{"compound": "triclinic CsGeTeS₂", "space_group": "#1", "method": "r2SCAN", "mean electronic relative permittivity": 4.982, "long-wavelength refractive index (mean over directions)": 2.232}
{"compound": "monoclinic Cd₂ZnSe₃", "space_group": "#9", "method": "r2SCAN", "remark": "doubtful", "mean electronic relative permittivity": 6.553, "long-wavelength refractive index (mean over directions)": 2.560}
{"compound": "RbYLuF7", "space_group": "Amm2", "system": "on the lattice of CsYLuF7", "method": "AK13", "mean electronic relative permittivity": 2.004, "long-wavelength refractive index (mean over directions)": 1.416}
{"compound": "rhombohedral CsIrTe₂", "space_group": "#166", "system": "uniaxial [0001] strain of +2.25%, laterally clamped", "method": "r2SCAN+D3(BJ)-ATM", "remark": "doubtful", "mean electronic relative permittivity": 10.75, "long-wavelength refractive index (mean over directions)": 3.278}
{"compound": "hexagonal Y₃CuSnS₇", "space_group": "#173", "system": "+1% isotropic strain within the (0001) plane", "method": "r2SCAN+D3(BJ)-ATM", "mean electronic relative permittivity": 7.038, "long-wavelength refractive index (mean over directions)": 2.653}
{"compound": "ScTaO4", "space_group": "Cmmm", "system": "-1% uniaxial strain along [010]", "method": "PBEsol", "mean electronic relative permittivity": 5.378, "long-wavelength refractive index (mean over directions)": 2.319}
{"compound": "trigonal Be₃Cd₃SeTe₅", "space_group": "#156", "method": "PBEsol", "remark": "doubtful", "mean electronic relative permittivity": 8.075, "long-wavelength refractive index (mean over directions)": 2.842}
{"compound": "orthorhombic SrCaCdAsSb", "space_group": "#36", "method": "PBEsol", "remark": "doubtful", "mean electronic relative permittivity": 11.77, "long-wavelength refractive index (mean over directions)": 3.431}
{"compound": "K3Ag3AsP", "space_group": "R3m", "method": "PBEsol", "remark": "doubtful", "mean electronic relative permittivity": 8.303, "long-wavelength refractive index (mean over directions)": 2.881}
{"compound": "rhombohedral Cs₂K₂BeSb₂", "space_group": "#166", "method": "PBEsol", "remark": "doubtful", "mean electronic relative permittivity": 5.102, "mean lattice thermal conductivity at 300 K [W/(m K)]": 0.477, "lattice thermal conductivity across the c axis at 300 K [W/(m K)]": 0.483, "lattice thermal conductivity along the c axis at 300 K [W/(m K)]": 0.464, "mean lattice thermal conductivity at 300 K with a single isotope of each element [W/(m K)]": 0.477, "long-wavelength refractive index (mean over directions)": 2.259}
{"compound": "Al3SbAs2", "space_group": "I-4m2", "method": "PBEsol", "remark": "doubtful", "mean electronic relative permittivity": 10.72, "long-wavelength refractive index (mean over directions)": 3.274}
{"compound": "hexagonal KGaO₂", "space_group": "#194", "method": "AM05", "mean electronic relative permittivity": 3.713, "long-wavelength refractive index (mean over directions)": 1.927, "birefringence (extraordinary less ordinary index)": -0.092}